Calculated properties

La3MgAlS7 in P63, V on Mg's site, in the growth that favours it most | r²SCAN with HSE06 band edges (remark: further charges may be stable) | defect formation energy of the +3 charge state for EF at the valence band edge -1.70 eV | defect formation energy of the +2 charge state for EF at the valence band edge -1.70 eV | defect formation energy of the +1 charge state for EF at the valence band edge -1.23 eV | defect formation energy of the 0 charge state for EF at the valence band edge 0.11 eV | defect formation energy of the -1 charge state for EF at the valence band edge 3.73 eV
Al2Mo3O12 in Pbcn, Mo on Al's site, in the growth that favours it most | r²SCAN with HSE06 band edges | defect formation energy of the +3 charge state for EF at the valence band edge -5.32 eV | defect formation energy of the +2 charge state for EF at the valence band edge -4.08 eV | defect formation energy of the +1 charge state for EF at the valence band edge -1.98 eV | defect formation energy of the -1 charge state for EF at the valence band edge 5.77 eV | defect formation energy of the -2 charge state for EF at the valence band edge 11.01 eV
NaSi in C2/c, Al(Si) center, 8f site at (0.1, 0.46, 0.86), most favorable growth conditions for the defect | r²SCAN with HSE06 band edges (remark: further charges may be stable) | defect formation energy of the +1 charge state for EF at the valence band edge 1.06 eV | defect formation energy of the 0 charge state for EF at the valence band edge 1.13 eV | defect formation energy of the -1 charge state for EF at the valence band edge 1.86 eV
zinc-blende InP in F-43m, F(i) center, optimal growth conditions for forming the defect | r²SCAN+rVV10 with HSE06 band edges (remark: further charges may be stable) | defect formation energy of the +1 charge state for EF at the valence band edge 1.42 eV | defect formation energy of the -1 charge state for EF at the valence band edge 1.62 eV
MoSeS in P-3m1, Nb(Mo) center, optimal growth conditions for forming the defect | r²SCAN+rVV10 with HSE06 band edges (remark: further charges may be stable) | defect formation energy of the 0 charge state for EF at the valence band edge 0.30 eV | defect formation energy of the -1 charge state for EF at the valence band edge 0.39 eV
InAsSe3 in C2/m, V(Se) center, 4i site at (0.43, 0, 0.81), under the growth conditions most favorable for the defect | r²SCAN+rVV10 with HSE06 band edges | defect formation energy of the +2 charge state for EF at the valence band edge 0.24 eV | defect formation energy of the 0 charge state for EF at the valence band edge 1.41 eV
Li2Ti6O13 in C2/m, V(Ti) center, 4i site at (0.23, 0, 0.77), under the growth conditions most favorable for the defect | r²SCAN with HSE06 band edges (remark: further charges may be stable) | defect formation energy of the +4 charge state for EF at the valence band edge 0.47 eV | defect formation energy of the +3 charge state for EF at the valence band edge 1.33 eV | defect formation energy of the +2 charge state for EF at the valence band edge 2.50 eV | defect formation energy of the +1 charge state for EF at the valence band edge 3.88 eV | defect formation energy of the 0 charge state for EF at the valence band edge 5.34 eV | defect formation energy of the -1 charge state for EF at the valence band edge 6.52 eV
wurtsalt ZnZrN2 in P3m1, V(Zr) center, chemical potential limit: equilibrium with host decomposition phases | r²SCAN with HSE06 band edges (remark: further charges may be stable) | defect formation energy of the +2 charge state for EF at the valence band edge 3.48 eV | defect formation energy of the +1 charge state for EF at the valence band edge 5.14 eV | defect formation energy of the 0 charge state for EF at the valence band edge 6.55 eV | defect formation energy of the -4 charge state for EF at the valence band edge 10.76 eV
CuInSiS4 in I-4, F(S) center, optimal growth conditions for forming the defect | r²SCAN with HSE06 band edges | defect formation energy of the +1 charge state for EF at the valence band edge -0.17 eV | defect formation energy of the 0 charge state for EF at the valence band edge 1.51 eV | defect formation energy of the -1 charge state for EF at the valence band edge 3.49 eV | defect formation energy of the -2 charge state for EF at the valence band edge 6.72 eV | defect formation energy of the -3 charge state for EF at the valence band edge 9.48 eV
CaF2 in Fm-3m, Tb on Ca's site, in the growth that favours it most | r²SCAN with HSE06 band edges (remark: further charges may be stable) | defect formation energy of the +1 charge state for EF at the valence band edge -7.32 eV | defect formation energy of the -1 charge state for EF at the valence band edge 10.70 eV
SrLaAsSe in R3m, N on Se's site, in the growth that favours it most | r²SCAN+rVV10 with HSE06 band edges | defect formation energy of the 0 charge state for EF at the valence band edge 1.72 eV | defect formation energy of the -1 charge state for EF at the valence band edge 1.76 eV
ordered Sr0.5Ca0.5Se in P4/nmm, Mn(Ca) center, optimal growth conditions for forming the defect | r²SCAN+rVV10 with HSE06 band edges | defect formation energy of the -1 charge state for EF at the valence band edge 4.06 eV
YCo3O6 in C2/m, Mg on Y's site, in equilibrium with the phases into which the crystal would decompose | r²SCAN with HSE06 band edges (remark: further charges may be stable) | defect formation energy of the -1 charge state for EF at the valence band edge 2.71 eV
Ca2ZnN2 in I4/mmm, interstitial H, in the growth that favours it most | r²SCAN with HSE06 band edges | defect formation energy of the +1 charge state for EF at the valence band edge -0.28 eV | defect formation energy of the -1 charge state for EF at the valence band edge 1.97 eV
Mg2Sn2As3P in C2, Mg(Sn) center, optimal growth conditions for forming the defect | r²SCAN+rVV10 with HSE06 band edges (remark: further charges may be stable) | defect formation energy of the 0 charge state for EF at the valence band edge 2.91 eV | defect formation energy of the -1 charge state for EF at the valence band edge 2.95 eV | defect formation energy of the -2 charge state for EF at the valence band edge 3.12 eV
c-Si, V(Si) center, optimal growth conditions for forming the defect | r²SCAN with HSE06 band edges (remark: In silicon so small a cell misses the pairing of the vacancy's bonds, so +1 comes out stable, which it isn't, and in r2SCAN the levels were 0.4 eV off) | defect formation energy of the +2 charge state for EF at the valence band edge 3.71 eV | defect formation energy of the +1 charge state for EF at the valence band edge 3.60 eV | defect formation energy of the 0 charge state for EF at the valence band edge 4.10 eV | defect formation energy of the -1 charge state for EF at the valence band edge 4.86 eV | defect formation energy of the -2 charge state for EF at the valence band edge 6.05 eV | defect formation energy of the -3 charge state for EF at the valence band edge 7.60 eV
ScTaO4 in Pnc2, Sc on Ta's site, in the growth that favours it most | r²SCAN with HSE06 band edges | defect formation energy of the +2 charge state for EF at the valence band edge 1.95 eV | defect formation energy of the +1 charge state for EF at the valence band edge 2.72 eV | defect formation energy of the -1 charge state for EF at the valence band edge 4.42 eV | defect formation energy of the -2 charge state for EF at the valence band edge 5.78 eV
BeCN2 in I-4m2, S(N) center, chemical potential limit: equilibrium with host decomposition phases | r²SCAN with HSE06 band edges | defect formation energy of the +1 charge state for EF at the valence band edge 1.12 eV | defect formation energy of the 0 charge state for EF at the valence band edge 3.68 eV | defect formation energy of the -1 charge state for EF at the valence band edge 5.55 eV | defect formation energy of the -2 charge state for EF at the valence band edge 9.89 eV | defect formation energy of the -3 charge state for EF at the valence band edge 15.21 eV
fergusonite LuNbO4 in C2/c, V(Lu) center, optimal growth conditions for forming the defect | r²SCAN with HSE06 band edges (remark: further charges may be stable) | defect formation energy of the +2 charge state for EF at the valence band edge 3.77 eV | defect formation energy of the +1 charge state for EF at the valence band edge 4.89 eV | defect formation energy of the 0 charge state for EF at the valence band edge 6.09 eV | defect formation energy of the -1 charge state for EF at the valence band edge 7.39 eV | defect formation energy of the -3 charge state for EF at the valence band edge 10.05 eV
BaSr2GaO4F in I4/mcm, Cl(O) center, optimal growth conditions for forming the defect | r²SCAN with HSE06 band edges | defect formation energy of the -1 charge state for EF at the valence band edge 8.74 eV
Lu2ZrO5 in Cmcm, F(O) center, 8f site at (0, 0.05, 0.62), most favorable growth conditions for the defect | r²SCAN with HSE06 band edges | defect formation energy of the +1 charge state for EF at the valence band edge -3.87 eV | defect formation energy of the 0 charge state for EF at the valence band edge 0.94 eV | defect formation energy of the -1 charge state for EF at the valence band edge 6.49 eV
YAl7N8 in Cm, N(i) center, optimal growth conditions for forming the defect | r²SCAN with HSE06 band edges | defect formation energy of the 0 charge state for EF at the valence band edge 3.86 eV | defect formation energy of the -1 charge state for EF at the valence band edge 6.32 eV | defect formation energy of the -2 charge state for EF at the valence band edge 11.65 eV | defect formation energy of the -3 charge state for EF at the valence band edge 15.07 eV
Pt2SnS6 in C2/m, S vacancy, site 4i at 0.33 0 0.9, in the growth that favours it most | r²SCAN+rVV10 with HSE06 band edges (remark: further charges may be stable) | defect formation energy of the +2 charge state for EF at the valence band edge 0.97 eV | defect formation energy of the +1 charge state for EF at the valence band edge 1.11 eV | defect formation energy of the 0 charge state for EF at the valence band edge 2.29 eV | defect formation energy of the -1 charge state for EF at the valence band edge 3.94 eV | defect formation energy of the -2 charge state for EF at the valence band edge 5.91 eV
K2AuP in Cmcm, Tm(Au) center, optimal growth conditions for forming the defect | r²SCAN+rVV10 with HSE06 band edges | defect formation energy of the +2 charge state for EF at the valence band edge 1.72 eV | defect formation energy of the +1 charge state for EF at the valence band edge 1.86 eV | defect formation energy of the 0 charge state for EF at the valence band edge 2.70 eV | defect formation energy of the -1 charge state for EF at the valence band edge 4.52 eV
Na2BeB2O5 in C2/c, Be(i) center, optimal growth conditions for forming the defect | r²SCAN with HSE06 band edges | defect formation energy of the +2 charge state for EF at the valence band edge -4.95 eV | defect formation energy of the +1 charge state for EF at the valence band edge 0.28 eV | defect formation energy of the 0 charge state for EF at the valence band edge 4.08 eV | defect formation energy of the -1 charge state for EF at the valence band edge 10.61 eV | defect formation energy of the -2 charge state for EF at the valence band edge 17.66 eV
Hf2ON2 in P1, Hf(i) center, optimal growth conditions for forming the defect | r²SCAN with HSE06 band edges (remark: further charges may be stable) | defect formation energy of the -2 charge state for EF at the valence band edge 13.08 eV | defect formation energy of the -3 charge state for EF at the valence band edge 16.18 eV | defect formation energy of the -4 charge state for EF at the valence band edge 19.30 eV
Ca2PtSnO6 in P2_1/c, Er(Ca) center, optimal growth conditions for forming the defect | r²SCAN with HSE06 band edges (remark: further charges may be stable) | defect formation energy of the +1 charge state for EF at the valence band edge -0.88 eV | defect formation energy of the 0 charge state for EF at the valence band edge 1.33 eV
Cu2CdSnTeSe3 in Cm, In on Cd's site, in the growth that favours it most | r²SCAN+rVV10 with HSE06 band edges | defect formation energy of the +1 charge state for EF at the valence band edge -0.10 eV | defect formation energy of the 0 charge state for EF at the valence band edge 0.49 eV
GeAt4O12 in P-1, F on O's site, site 2i at 0.27 0.11 0.55, in equilibrium with the phases into which the crystal would decompose | r²SCAN with HSE06 band edges | defect formation energy of the +1 charge state for EF at the valence band edge -1.84 eV | defect formation energy of the -1 charge state for EF at the valence band edge 3.25 eV
tetragonal zircon BiVO4 in I4_1/amd, N(O) center, optimal growth conditions for forming the defect | r²SCAN with HSE06 band edges | defect formation energy of the +1 charge state for EF at the valence band edge 2.81 eV | defect formation energy of the 0 charge state for EF at the valence band edge 3.53 eV | defect formation energy of the -1 charge state for EF at the valence band edge 4.71 eV
KDyS2 in R-3m, S(i) center, optimal growth conditions for forming the defect | r²SCAN+rVV10 with HSE06 band edges | defect formation energy of the +3 charge state for EF at the valence band edge 1.34 eV | defect formation energy of the +2 charge state for EF at the valence band edge 0.81 eV | defect formation energy of the +1 charge state for EF at the valence band edge 1.19 eV | defect formation energy of the 0 charge state for EF at the valence band edge 1.65 eV | defect formation energy of the -2 charge state for EF at the valence band edge 7.75 eV
BaSi4O9 in P-6c2, H(i) center, optimal growth conditions for forming the defect | r²SCAN with HSE06 band edges | defect formation energy of the +1 charge state for EF at the valence band edge -1.57 eV | defect formation energy of the 0 charge state for EF at the valence band edge 2.97 eV | defect formation energy of the -1 charge state for EF at the valence band edge 6.61 eV